Computed values

rock-salt potassium iodide (110) grown on monoclinic hafnium oxide (10-1); r2SCAN+rVV10; work of separation: 0.632 J/m²; shortest distance across: 2.65 Å; interface dipole: 0.00760 eV
body-centered tetragonal indium (101) grown on cubic SrHg (111); r2SCAN+rVV10; work of separation: 1.20 J/m²; shortest distance across: 3.03 Å; contact potential: 0.924 eV
C15 NdMg$_{2}$ (111) grown on kagome CoSn (0001); r2SCAN+rVV10; work of separation: 2.92 J/m²; shortest distance across: 2.38 Å; contact potential: -1.46 eV
ruthenium (0001) coating on scheelite-type strontium molybdate (112); r2SCAN+rVV10 (remark: this method failed a lab check: a work of adhesion's change between two substrates); work of separation: 1.01 J/m²; work of adhesion (at most twice the metal's surface energy): 1.01 J/m²; contact angle: 134 degrees
aluminum (111) coating on rutile-type iridium oxide (101); r2SCAN+rVV10 (remark: this method failed its lab check); work of separation: 4.11 J/m²; work of adhesion (at most twice the metal's surface energy): 2.06 J/m²; contact angle: 0 degrees
Pmmn Ag3Sn(100) on P42/nmc HfO2(101); r2SCAN+rVV10 (remark: this method failed a lab check: work of separation); work of separation: 0.70 J/m²
Fm-3m Co(111) on P63/mmc Mg(0001); r2SCAN+rVV10; work of separation: 2.71 J/m²; shortest distance across: 2.51 Å; contact potential: 1.47 eV
cubic copper(I) bromide (110) grown on tetragonal AlInAs$_{2}$ (100) [zincblende (110)]; r2SCAN+rVV10; work of separation: 0.95 J/m²; shortest distance across: 2.30 Å; interface dipole: -0.29 eV
rhombohedral bismuth telluride (0001) grown on monoclinic Bi$_{2}$In$_{4}$S$_{9}$ (001); r2SCAN+rVV10; work of separation: 0.32 J/m²; shortest distance across: 3.43 Å; interface dipole: -0.22 eV
hexagonal InGaO$_{3}$ (11-20) grown on rhombohedral barium titanate (11-20); r2SCAN+rVV10; work of separation: 1.43 J/m²; shortest distance across: 1.89 Å; interface dipole: -0.22 eV
tungsten (110) coating on rock salt-type barium oxide (001); r2SCAN+rVV10 (remark: this method failed a lab check: a work of adhesion's change between two substrates); work of separation: 1.40 J/m²; work of adhesion (at most twice the metal's surface energy): 1.40 J/m²; contact angle: 130 degrees
chalcopyrite silver indium telluride (001) grown on tetragonal digallium pentatelluride (101); r2SCAN+rVV10; work of separation: 0.55 J/m²; shortest distance across: 2.60 Å; interface dipole: 0.51 eV
tetragonal silver aluminum sulfide (101) grown on tetragonal magnesium fluoride (110); r2SCAN+rVV10; work of separation: 0.451 J/m²; shortest distance across: 1.79 Å; interface dipole: 0.791 eV
CsCl-type HoHg (110) grown on CsCl-type TbZn (110); r2SCAN+rVV10; work of separation: 2.48 J/m²; shortest distance across: 3.10 Å; contact potential: 0.106 eV
aluminum (111) coating on B-type pentoxide-type tantalum pentoxide (111); r2SCAN+rVV10 (remark: this method failed its lab check); work of separation: 0.91 J/m²; work of adhesion (at most twice the metal's surface energy): 0.91 J/m²; contact angle: 97 degrees
P6/mmm MgB2(0001) on Im-3m Ta(111); r2SCAN+rVV10; work of separation: 7.33 J/m²; shortest distance across: 2.36 Å
antiperovskite Ti$_{3}$InN (110) grown on tetragonal Nb$_{5}$Se$_{4}$ (100); r2SCAN+rVV10; work of separation: 2.18 J/m²; shortest distance across: 2.55 Å; contact potential: -0.57 eV
cubic Pd$_{3}$Sn (100) grown on tetragonal barium orthostannate (001); r2SCAN+rVV10 (remark: this method failed a lab check: work of separation); work of separation: 0.962 J/m²
tetragonal yttrium disilicide (101) grown on scheelite-type hafnium germanate (103); r2SCAN+rVV10 (remark: this method failed a lab check: work of separation); work of separation: 2.57 J/m²
hexagonal zinc oxide (0001)A grown on rhombohedral RbLuO$_{2}$ (0001); r2SCAN+rVV10; work of separation: 0.67 J/m²; shortest distance across: 2.86 Å
P21/c Pb2O3(100) on Pm-3m Rb3AuO(110); r2SCAN+rVV10; work of separation: 0.48 J/m²; shortest distance across: 2.78 Å
body-centered tetragonal indium (001) grown on tetragonal CoPt (101), lattice match 3; r2SCAN+rVV10; work of separation: 2.36 J/m²; shortest distance across: 2.65 Å; contact potential: -1.15 eV
hexagonal nickel nitride (0001) grown on trigonal SrMg$_{2}$Sb$_{2}$ (0001); r2SCAN+rVV10 (remark: this method failed a lab check: work of separation); work of separation: 2.21 J/m²
rutile iridium oxide (110) grown on cubic thorium mononitride (111); r2SCAN+rVV10; work of separation: 6.02 J/m²; shortest distance across: 2.23 Å; contact potential: 2.33 eV
cubic scandium trialuminide (100) grown on orthorhombic indium(I) bromide (010); r2SCAN+rVV10 (remark: this method failed a lab check: work of separation); work of separation: 0.67 J/m²
Imma MgB7(011) on R3m GeTe(11-20); r2SCAN+rVV10; work of separation: 1.37 J/m²; shortest distance across: 2.13 Å; interface dipole: 0.26 eV
rhombohedral alumina (01-12) grown on orthorhombic cesium peroxide (011), lattice match 2; r2SCAN+rVV10; work of separation: 0.255 J/m²; shortest distance across: 3.18 Å; interface dipole: 0.409 eV
trigonal magnesium chloride (0001) grown on rhombohedral nickel chloride (0001); r2SCAN+rVV10; work of separation: 0.230 J/m²; shortest distance across: 3.72 Å; interface dipole: 0.0150 eV
orthorhombic InGaN$_{2}$ (010) [wurtzite (10-10)] grown on hexagonal zinc oxide (10-10); r2SCAN+rVV10; work of separation: 3.22 J/m²; shortest distance across: 1.97 Å; interface dipole: -0.41 eV
molybdenum (110) coating on Ti-ended 312 MAX-type titanium aluminum carbide 312 (0001); r2SCAN+rVV10; work of separation: 4.87 J/m²; work of adhesion (at most twice the metal's surface energy): 4.87 J/m²; contact angle: 63.6 degrees; spacing: 2.46 Å
c-BN (100) grown on cubic barium zirconate (100); r2SCAN+rVV10; work of separation: 2.63 J/m²; shortest distance across: 1.38 Å; interface dipole: 1.91 eV
orthorhombic BaPd (010) grown on α-Ti$_{3}$SiC$_{2}$ (0001); r2SCAN+rVV10; work of separation: 1.92 J/m²; shortest distance across: 2.33 Å; contact potential: -2.85 eV